Computed values

CaLa₂Ni₉ [R3m] by r2SCAN + spin-orbit coupling -> μ₀M_spin 0.12 T
Pd₂AuSbSn [P3m1] by MACE-MPA-0 (machine-learned potential) -> lowest zone-center optical phonon frequency (negative if imaginary) 47.87 cm⁻¹